Calculated properties

copper bromide (CuBr) [P6<sub>3</sub>/mmc, No. 194] | PBEsol | cell volume (4 atoms): 83.72 Å³ | volume per atom: 20.93 Å³
intermetallic PdMgSn [F-43m, No. 216] | HSE06 | unit-cell volume (12 atoms): 250.4 Å³
rubidium calcium neptunium oxide (Rb<sub>3</sub>CaNp<sub>2</sub>O<sub>9</sub>) [P-3m1, No. 164] | r²SCAN | conventional cell volume: 240.8 Å³ | number of atoms in the cell: 15
SnO [P212121] | MACE-MPA-0 (machine-learned potential) | conventional cell volume (Z = 8): 341.5 Å³
LaCuAu11 [C2/m] | r²SCAN | cell volume V: 488.5 Å³ | number of atoms in the cell: 26
potassium strontium beryllium fluoride (K<sub>2</sub>SrBe<sub>2</sub>F<sub>8</sub>) [R-3m, No. 166] | r²SCAN | unit cell volume (hexagonal axes): 510.1 Å³ | number of formula units Z: 3
ZnN<sub>6</sub> [C2, No. 5] | r2SCANh | unit cell volume (28 atoms): 395.4 Å³
intermetallic CuAl<sub>2</sub> [P2<sub>1</sub>/m, No. 11] | r2SCAN+rVV10 | cell volume V: 84.57 Å³ | number of atoms in the cell: 6
Zn<sub>3</sub>Hg<sub>2</sub>S<sub>2</sub>Te<sub>3</sub> [R3m, No. 160] | Stillinger-Weber (force field) | cell volume (hexagonal axes): 801.1 Å³ | number of formula units Z: 3
Ga<sub>4</sub>Cu<sub>8</sub>Mn<sub>2</sub>TiSc [I4/mmm, No. 139] | PBEsol | volume of the conventional unit cell (32 atoms): 420.4 Å³
intermetallic LaAu<sub>5</sub> [P4/mmm, No. 123] | r²SCAN | unit-cell volume: 123.5 Å³ | number of formula units Z: 1 | volume per atom: 20.59 Å³
intermetallic BaMgHg<sub>2</sub>Al<sub>2</sub> [P-3m1, No. 164] | AM05 | unit cell volume (6 atoms): 143.9 Å³